First-principles data

Q: What does r²SCAN give for Ca11Fe2N10 [Cm]?
A: The cell volume V is 802.7 Å³ and the number of atoms in the cell is 46.

Q: What does SCAN give for PSc2Se [R-3m]?
A: The cell volume V (hexagonal axes) is 235.0 Å³ and the number of formula units Z is 3.

Task: estimate the r²SCAN result for Br5Cs2In [P4/mmm].
Answer: cell volume V (Z = 1) 332.8 Å³

Q: What does r²SCAN give for ZrMoSi2 [Pmm2]?
A: The cell volume V (Z = 1) is 65.86 Å³ and the volume per atom is 16.47 Å³.

Q: What does GGA-PBEsol give for Ir3V [Pm-3m]?
A: The cell volume V (Z = 1) is 54.63 Å³.

Task: estimate the r2SCAN+D3(BJ) result for Ga4Li4SSe7 [P3m1].
Answer: cell volume V 363.4 Å³ and number of formula units Z 1

Task: estimate the r²SCAN result for ErHfSi2Zn [C2/m].
Answer: cell volume V (Z = 4) 359.8 Å³

Q: What does PBE+D3(BJ) give for In2AlGaTe4 [P3m1]?
A: The cell volume V (8 atoms) is 259.3 Å³ and the volume per atom is 32.42 Å³.